When HfTi2Al2 in P4/mbm is calculated with DFT-r2SCAN, the g(EF) is 0.57 per eV per atom.